Calculated properties

Calculations on cubic SrPt<sub>4</sub>Bi<sub>12</sub> (Im-3) with r2SCAN+rVV10 yield a conventional cell volume (Z = 2) of 979.5 Å³ and a volume per atom of 28.81 Å³.
With DFT (PBEsol), we obtain for cubic Sc<sub>3</sub>In (Pm-3m) a volume of the unit cell of 88.77 Å³, a number of atoms in the cell of 4 and a volume per atom of 22.19 Å³.
Calculations on trigonal Co<sub>31</sub>Pt<sub>9</sub>Cu<sub>6</sub>Ge<sub>2</sub> (P3m1) with r2SCAN meta-GGA yield a cell volume V of 573.1 Å³ and a number of formula units Z of 1.
Calculations on tetragonal ZnBeSe<sub>2</sub> (I-42d) with r2SCAN+rVV10 yield a volume of the unit cell (16 atoms) of 312.8 Å³.
With r2SCAN meta-GGA, we obtain for triclinic CuAgHgGeS<sub>3</sub>Te (P1) a cell volume of 187.3 Å³, a number of formula units Z of 1 and a volume per atom of 23.42 Å³.
With HSE06 hybrid DFT, we obtain for rhombohedral Sc<sub>2</sub>(BO<sub>3</sub>)F<sub>3</sub> (R32) a volume of the unit cell (hexagonal axes) of 306.4 Å³ and a number of atoms in the cell of 27.
Calculations on RbTl2BSe3 (P21/m) with r2SCAN+rVV10 yield a unit cell volume (14 atoms) of 398.0 Å³.
Calculations on orthorhombic Zr<sub>3</sub>TiSe<sub>8</sub> (Amm2) with SevenNet-l3i5 (machine-learned potential) (remark: doubtful: it relaxed to a cell whose proportions differ from the given one's by over 8%) yield a volume of the unit cell of 652.3 Å³, a number of atoms in the cell of 24 and a volume per atom of 27.18 Å³.